{"formula": "rhombohedral CdAl₄Sb₄S", "sg": "R3m", "case": "Fe atom occupying an Al lattice site (FeAl), 3a site at x = 0, y = 0, z = 0.39, growth conditions giving the lowest defect formation energy", "xc": "r2SCAN+rVV10 with HSE06 band edges", "formation energy with Fermi level in mid gap [eV]": 1.65}
{"formula": "tetragonal MgCdSi₂P₄", "sg": "I4̄", "xc": "r²SCAN", "energy of formation [eV per atom]": -0.41}
{"formula": "P63/mmc MoSe2(0001) on Pca21 Bi2MoO6(100)", "xc": "r2SCAN+rVV10 with HSE06 band edges", "valence offset (film less substrate) [eV]": 2.31, "conduction offset (film less substrate) [eV]": 0.66}
{"formula": "tetragonal magnesium cadmium zinc oxide Mg₂CdZn₂O₅", "sg": "I4̄m2", "xc": "HSE06", "computed band gap [eV]": 2.75}
{"formula": "orthorhombic calcium hafnium sulfide Ca₂HfS₄", "sg": "Cmmm", "xc": "r²SCAN", "mean electron mass [electron masses]": 0.56}
{"formula": "rock-salt CaS", "sg": "Fm3̄m", "case": "Mn atom occupying a Ca lattice site (MnCa)", "xc": "HSE06", "transition level above valence band (+1/0) [eV]": 0.28, "transition level below conduction band (+1/0) [eV]": 3.14}
{"formula": "tetragonal palladium germanide Pd₃Ge (301) surface", "sg": "I4/mcm", "xc": "r²SCAN", "work function [eV]": 4.56}
{"formula": "trigonal hafnium sulfide Hf₂S", "sg": "P3̄m1", "xc": "HSE06", "computed band gap [eV]": 0.00}
{"formula": "rhombohedral indium molybdenum oxide InMoO₃", "sg": "R3̄", "xc": "r2SCAN+U", "computed band gap [eV]": 1.92}
{"formula": "tetragonal SrCa₃Al₂Ge₂O₁₂ (102) surface", "sg": "P4̄m2", "xc": "r2SCAN+rVV10", "surface energy [J/m²]": 1.30}
{"formula": "Sc3Zr2Co2", "sg": "C2/m", "xc": "r²SCAN", "elastic constant (C46) [GPa]": 3.6}
{"formula": "trigonal Sc₂SbS₅", "sg": "P3̄m1", "xc": "r2SCAN+rVV10", "volume [Å³ per atom]": 22.1}